1. h-ditungsten trinitride: r2SCAN+rVV10 ε1 at 633 nm 12, imaginary dielectric function ε2(633 nm) 6.6
2. Ir3RhY4 (P4/mmm): DFT-r2SCAN ε1 at 633 nm -8.6, imaginary dielectric function ε2(633 nm) 10
3. InAu3Sr2Ge4 (P-4m2): DFT-r2SCAN ε1 at 633 nm 2.0, imaginary dielectric function ε2(633 nm) 18
4. La2Pt4Ga3Ge (P-4m2): DFT-r2SCAN ε1 at 633 nm -6.0, imaginary dielectric function ε2(633 nm) 12
5. CuZrSiAs (P4/nmm): DFT-r2SCAN ε1 at 633 nm 8.0, imaginary dielectric function ε2(633 nm) 19
6. Ir6WV (P4/mmm): DFT-r2SCAN ε1 at 633 nm 0.99, imaginary dielectric function ε2(633 nm) 46
7. Zn5Pt4Ir (P4/mmm): DFT-r2SCAN ε1 at 633 nm -7.4, imaginary dielectric function ε2(633 nm) 14
8. In3ZrHf2 (Cmmm): DFT-r2SCAN ε1 at 633 nm 3.8, imaginary dielectric function ε2(633 nm) 18
9. ZnNiFeTi (F-43m): DFT-r2SCAN ε1 at 633 nm 6.7, imaginary dielectric function ε2(633 nm) 23
10. Sn2Rh4SrBa (P-6m2): DFT-r2SCAN ε1 at 633 nm -0.81, imaginary dielectric function ε2(633 nm) 11
11. CuCaP (P6_3/mmc): DFT-r2SCAN ε1 at 633 nm 27, imaginary dielectric function ε2(633 nm) 7.4
12. MgHf4GaC2 (P-6m2): DFT-r2SCAN ε1 at 633 nm -0.77, imaginary dielectric function ε2(633 nm) 13
13. Al3Cu2Ru (P4/mmm): DFT-r2SCAN ε1 at 633 nm -2.6, imaginary dielectric function ε2(633 nm) 18